formula, space group, system, method, remark, result
chalcopyrite copper gallium telluride, -, temperature: 300 K, r2SCAN+rVV10, -, force from third-order IFCs as % of that from second-order IFCs at classical thermal displacements 21; percentage contribution of four-phonon processes to the scattering of heat-carrying phonons 16; percentage of κ_lat carried by phonon coherences 1
cubic AlP (110) with a fluorite-type PtIn2 (110) overlayer, -, -, r2SCAN+rVV10, -, shortest film–substrate distance 2.48 Å; interface dipole potential -0.358 eV
Hf2PdSi2, "Immm, orthorhombic", P = 4.5 GPa, r2SCAN-L, -, V/N 16.1 Å³/atom
K2NpO2Br4, C2/m, -, r2SCAN+U, -, n(O 2p) per atom summed over filled states 4.3; mean energy of the filled oxygen 2p states measured from the valence band edge -3.03 eV; n(Br 4p) per atom summed over filled states 5.5; mean energy of the filled bromine 4p states measured from the valence band edge -0.92 eV
Re2SbO6, "C2/c, monoclinic", -, DFT-r2SCAN, -, unsigned quadrupole coupling constant (QCC) of Sb 448 MHz; highest Sb NQR frequency 133 MHz
double perovskite Sr2YSbO6, -, Sr on the Y site, r2SCAN with HSE06 band edges, -, no. of unpaired electrons for defect charge +1 0.00; no. of unpaired electrons for defect charge 0 1; no. of unpaired electrons for defect charge -1 0.00
rhombohedral chromium(III) sulfide, -, -, DFT-r2SCAN, -, F_vib(50 K) 47 meV per atom; F_vib(100 K) 46 meV per atom; F_vib(200 K) 35 meV per atom; F_vib(298 K) 16 meV per atom; F_vib(600 K) -85 meV per atom; F_vib(1000 K) -276 meV per atom
cesium tetrabromozincate, "Pnma, orthorhombic", -, r2SCAN+rVV10, without LO-TO splitting, maximum zone-center phonon frequency (no LO-TO splitting) 231 cm^-1
TiSi3C4, P3m1, -, DFT-PBEsol, -, lowest optical phonon frequency at Γ (imaginary shown as negative) 106.3 cm^-1; ⟨ε_∞⟩ 10.17; directionally averaged long-wavelength refractive index 3.189
potassium holmium double tungstate, "C2/c, monoclinic", -, DFT-r2SCAN, -, bulk modulus K 106 GPa
RbKCa2P2, "P4mm, tetragonal", cell parameters taken from RbKCa2As2, DFT-HSE06, -, calculated band gap 2.02 eV
IrAgCu2, "P2/m, monoclinic", -, DFT-PBEsol, -, N(E) within ~0.2 eV of E_F 0.702 states/eV per atom; mean magnitude of the group velocity on the Fermi surface 3.963 10⁵ m/s
Cs2TaBr6, "Fm-3m, cubic", -, DFT-HSE06, -, formation enthalpy -1.49 eV/atom
Fe7Ni5, "Cmmm, orthorhombic", -, DFT-r2SCAN, -, fractional change in magnetic moment per fractional change in volume 0.49; bulk modulus of elasticity 185 GPa
Ra2UO3N, Immm, -, r2SCAN shifted to the HSE06 gap, -, direct-transition absorption onset at α = 1 × 10⁴ cm⁻¹ 3.71 eV; calculated absorption edge offset above E_g 0.56 eV; direct-transition absorption onset at α = 10 × 10⁴ cm⁻¹ 4.99 eV; α at 589 nm (direct transitions only) 0.00 per μm; ideal solar cell efficiency for a 0.5 μm thick absorber with direct absorption only 0.7 %
cubic CuBr (110) on a tetragonal CuAlSe2 (110) substrate, -, -, DFT-HSE06, this method missed its lab check, hole barrier from the film into the substrate 0.02 eV; electron barrier from the substrate into the film -0.10 eV
Sr2Ir2In, "C2/c, monoclinic", 193Ir Mössbauer spectroscopy, DFT-r2SCAN, -, Ir isomer shift δ (vs. Ir metal) 1.44 mm/s
Ba3TiNb4O15, "Pc, monoclinic", -, DFT-r2SCAN, -, formation enthalpy -3.17 eV/atom
Sr3NiN2O, "P4/mmm, tetragonal", -, PBEsol+SOC, -, magnetic moment 0.00 μB per atom
HfTi4S8, R-3m, -, DFT-r2SCAN, -, magnetic moment 0.07 μB per atom
K3TiBr6, P21/c, -, r2SCAN+U+rVV10, -, magnetization 0.036 T
Hf2MoCu, "P4/mmm, tetragonal", cell parameters taken from Hf2MoPt, DFT-PBEsol, -, "N(E) within ~0.2 eV of E_F 0.885 states/eV per atom; mean magnitude of the group velocity on the Fermi surface 3.959 10⁵ m/s; ħω_p (directional average) 4.990 eV; unscreened plasma energy in the basal plane 5.036 eV; Drude plasma energy ħω_p along the c axis 4.897 eV; bulk resistivity × MFP, directional mean 9.049 10⁻¹⁶ Ω m²"
Ag3NiPd3O8, C2/m, -, r2SCAN+U, -, magnetic moment 0.12 μB per atom
PbSiSe3, "C2/m, monoclinic", -, r2SCAN+rVV10, -, "CB effective mass m_n* within the layers 0.35 m_0; electron density-of-states effective mass 0.41 m_0; N_c at 300 K 6.6e+18 cm^-3; ΔE to next CB 0.81 eV; effective mass (holes) 1.1 m_0; in-plane hole effective mass m*_h,∥ 0.81 m_0"